DFT-r2SCAN run on AmRbO2 (space group P63/mmc, no. 194) finished: energy above hull = 0.0 meV/atom, cohesive energy = 4.72 eV/atom, states at Fermi level = 0.14 per eV per atom, unenhanced Sommerfeld coefficient = 1.32 mJ/(mol K²), density = 8.13 g/cm³, formation energy with spin-orbit coupling = -2.590 eV/atom
r2SCAN+rVV10 run on MnSb3 (space group Im-3, no. 204) finished: energy above hull = 65 meV/atom, cohesive energy = 3.02 eV/atom, states at Fermi level = 0.41 per eV per atom, unenhanced Sommerfeld coefficient = 3.88 mJ/(mol K²), density = 6.41 g/cm³, formation energy with spin-orbit coupling = -0.054 eV/atom
DFT-r2SCAN run on V2Hf (space group I4/mmm, no. 139) finished: energy above hull = 7 meV/atom, cohesive energy = 5.23 eV/atom, states at Fermi level = 0.89 per eV per atom, unenhanced Sommerfeld coefficient = 6.30 mJ/(mol K²), density = 8.97 g/cm³, formation energy with spin-orbit coupling = 0.003 eV/atom [lab value: V2Hf (Laves C15, Fd-3m): density 9.3 g/cm³; V2Hf (Laves phase, Fd-3m): Sommerfeld coefficient 65.1 mJ/(mol K²)]
DFT-r2SCAN run on Cu12Pd3Ni (space group P4/mmm, no. 123) finished: energy above hull = 13 meV/atom, cohesive energy = 4.04 eV/atom, states at Fermi level = 0.42 per eV per atom, unenhanced Sommerfeld coefficient = 15.8 mJ/(mol K²), density = 9.80 g/cm³
DFT-r2SCAN run on Pd8AsP2 (space group C2/m) finished: energy above hull = 31 meV/atom, cohesive energy = 4.30 eV/atom, states at Fermi level = 0.31 per eV per atom, unenhanced Sommerfeld coefficient = 8.1 mJ/(mol K²), density = 10.09 g/cm³
DFT-r2SCAN run on Nb14VGa (space group P4/mmm) finished: energy above hull = 48 meV/atom, cohesive energy = 6.13 eV/atom, states at Fermi level = 1.26 per eV per atom, unenhanced Sommerfeld coefficient = 47.5 mJ/(mol K²), density = 8.36 g/cm³
DFT-r2SCAN run on InAu5 (space group C2/m, no. 12) finished: energy above hull = 5 meV/atom, cohesive energy = 3.34 eV/atom, states at Fermi level = 0.29 per eV per atom, unenhanced Sommerfeld coefficient = 4.14 mJ/(mol K²), density = 16.82 g/cm³, formation energy with spin-orbit coupling = -0.087 eV/atom
DFT-r2SCAN run on Mo7Nb9 (space group Pm-3m, no. 221) finished: energy above hull = 11 meV/atom, cohesive energy = 6.19 eV/atom, states at Fermi level = 0.61 per eV per atom, unenhanced Sommerfeld coefficient = 22.9 mJ/(mol K²), density = 9.30 g/cm³
r2SCAN+rVV10 run on NbTaCS2 (space group P3m1, no. 156) finished: energy above hull = 31 meV/atom, cohesive energy = 6.86 eV/atom, states at Fermi level = 0.28 per eV per atom, unenhanced Sommerfeld coefficient = 3.25 mJ/(mol K²), density = 7.24 g/cm³, formation energy with spin-orbit coupling = -1.065 eV/atom
r2SCAN+rVV10 run on PtCuRbSe3 (space group P21/m, no. 11) finished: energy above hull = 45 meV/atom, cohesive energy = 3.81 eV/atom, states at Fermi level = 0.27 per eV per atom, unenhanced Sommerfeld coefficient = 3.78 mJ/(mol K²), density = 6.66 g/cm³, formation energy with spin-orbit coupling = -0.609 eV/atom
r2SCAN+rVV10 run on LaY2Te3 (space group P-3m1) finished: energy above hull = 18 meV/atom, cohesive energy = 5.05 eV/atom, states at Fermi level = 0.58 per eV per atom, unenhanced Sommerfeld coefficient = 8.28 mJ/(mol K²), density = 6.36 g/cm³, formation energy with spin-orbit coupling = -1.639 eV/atom
DFT-r2SCAN run on Ra5HO4 (space group C2/m, no. 12) finished: energy above hull = 60 meV/atom, cohesive energy = 4.14 eV/atom, states at Fermi level = 0.26 per eV per atom, unenhanced Sommerfeld coefficient = 6.2 mJ/(mol K²), density = 8.38 g/cm³, formation energy with spin-orbit coupling = -2.045 eV/atom